Calculated properties

Crystal	Space group	Functional	Result
monoclinic ordered W₀.₂₅Mo₀.₇₅S₀.₇₅Te₁.₂₅	Pm, no. 6	rev-vdW-DF2	volume of the conventional unit cell 275.7 Å³; number of atoms in the cell 12; volume per atom 22.98 Å³
Ti2WCu	P4/mmm	PET-OMAD-S (machine-learned potential)	volume of the conventional unit cell (Z = 1) 59.28 Å³